Compound, Space group, Theory, Result
monoclinic IrLu3O7, No. 11, r²SCAN, unit cell volume 268.6 Å³; number of atoms in the cell 22; volume per atom 12.21 Å³
trigonal Ag3Li3F5Br, No. 156, LDA, unit cell volume (12 atoms) 139.5 Å³
CaFe4Sb12, Im-3, PBEsol, unit-cell volume 744.9 Å³; number of atoms in the cell 34
tetragonal SnGa2InAu2, No. 115, r2SCAN+rVV10, volume of the conventional unit cell 127.7 Å³; number of formula units Z 1